{"formula": "AcFeIrO6", "sg": "P312, trigonal", "xc": "r2SCAN+U", "E_form [eV atom⁻¹]": -1.95}
{"formula": "RaSrBiSbO6", "sg": "F-43m, cubic", "xc": "PBEsol", "E_form [eV atom⁻¹]": -2.08}
{"formula": "Hf3NbC2N2", "sg": "R3m", "xc": "SCAN+rVV10", "remark": "doubtful: it includes the strain energy of another functional's geometry", "E_form [eV atom⁻¹]": -1.45}
{"formula": "AgPt3", "sg": "Pmmm, orthorhombic", "xc": "PBEsol", "E_form [eV atom⁻¹]": 0.04}
{"formula": "C52H46S4", "sg": "P-1, triclinic", "xc": "rVV10", "E_form [eV atom⁻¹]": -0.05}
{"formula": "LaCoInGaBi", "sg": "P-1, triclinic", "case": "chemically ordered, P-1", "xc": "BEEF-vdW", "remark": "doubtful: it includes the strain energy of another functional's geometry", "E_form [eV atom⁻¹]": -0.30}
{"formula": "WZr2Mo2C5", "sg": "R3m, rhombohedral", "xc": "GAM", "remark": "doubtful: it includes the strain energy of another functional's geometry", "E_form [eV atom⁻¹]": 0.33}
{"formula": "Ta4OsFe3", "sg": "P4/mmm, tetragonal", "xc": "r2SCAN+rVV10", "E_form [eV atom⁻¹]": -0.17}